Crystal, Symmetry, Method, Remark, Result
Zn3O, Pc, r2SCAN, -, conventional cell volume 654.2 Å³; number of formula units Z 12
VCoPt, Imm2, r2SCAN, -, unit cell volume 78.48 Å³; number of atoms in the cell 6
RaGaAs, P3m1, r2SCAN, -, unit-cell volume 91.70 Å³; number of atoms in the cell 3
triclinic SrB2SiS6, No. 1, vdW-DF3-opt1, -, volume of the unit cell 180.6 Å³; number of formula units Z 1
BaZr3O6, P4/mmm, MACE-MPA-0 (machine-learned potential), -, cell volume V (Z = 1) 147.9 Å³
cubic NbSb, No. 198, r2SCAN, -, cell volume 160.8 Å³; number of atoms in the cell 8
monoclinic ordered Ge1.5Si1.5N4, No. 6, PET-OMAD-S (machine-learned potential), -, volume of the unit cell 159.7 Å³; number of atoms in the cell 14
orthorhombic GaCo3Mn2, No. 65, PET-OMat-S (machine-learned potential), -, unit cell volume (12 atoms) 139.1 Å³
trigonal Na2F, No. 164, PBEsol, -, unit cell volume 58.46 Å³; number of atoms in the cell 3
rhombohedral Sr6YRhB6O18, No. 148, r2SCAN, -, "unit-cell volume (hexagonal axes, Z = 3) 1181 Å³"
AgZn4Al2, C2/m, r2SCAN, -, cell volume V 222.6 Å³; number of formula units Z 2; volume per atom 15.90 Å³
NdVO4, I41/amd, r2SCAN, -, cell volume (24 atoms) 349.0 Å³
triclinic SnAu2K2S4, No. 2, r2SCAN+rVV10, -, unit cell volume (18 atoms) 475.0 Å³
Pt3Ag2, P-3m1, PET-MAD-S 1.6 (machine-learned potential), -, cell volume V (Z = 1) 79.97 Å³
tetragonal SnThN, No. 129, r2SCAN, -, volume of the unit cell 139.4 Å³; number of formula units Z 2; volume per atom 23.23 Å³
BaSr2ZnSb2O, I4mm, r2SCAN, -, volume of the unit cell 449.4 Å³; number of atoms in the cell 14; volume per atom 32.10 Å³
cubic SnTiPb2O6, No. 225, SevenNet-l3i5 (machine-learned potential), -, cell volume 532.4 Å³; number of formula units Z 4
orthorhombic Au5EuSi3, No. 63, PBE+U, -, cell volume 726.1 Å³; number of atoms in the cell 36
monoclinic AlAgTe2O8, No. 12, r2SCAN, -, volume of the unit cell (24 atoms) 332.5 Å³; volume per atom 13.85 Å³
triclinic Pb3P4O13, No. 2, HSE06+D3, -, volume of the conventional unit cell (Z = 2) 545.2 Å³
In2MnCuF6, Fm-3m, r2SCAN, doubtful, cell volume (Z = 4) 569.6 Å³
Sc4Cu2AgAl, R-3m, r2SCAN, -, "cell volume (hexagonal axes, Z = 3) 441.8 Å³; volume per atom 18.41 Å³"
YTe2, P4/nmm, r2SCAN+SOC, -, volume of the unit cell 176.0 Å³; number of formula units Z 2; volume per atom 29.34 Å³
Sr2OsBiO6, R-3, LDA, -, "volume of the conventional unit cell (hexagonal axes, 30 atoms) 420.6 Å³"